At the HSE03 level, ScFeC2 [Amm2] (remark: doubtful) shows a cell volume (Z = 2) of 86.41 Å³ and a volume per atom of 10.80 Å³.

According to r2SCAN+U, monoclinic MnSn(PO4)2 [P21/m] has a cell volume of 296.6 Å³, a number of formula units Z of 2 and a volume per atom of 12.36 Å³.

According to DFT-r2SCAN, monoclinic YScO2(O2) [Cm] has a cell volume (12 atoms) of 140.6 Å³ and a volume per atom of 11.72 Å³.

According to DFT-PBE, orthorhombic PTO [Amm2] has a cell volume (10 atoms) of 131.3 Å³.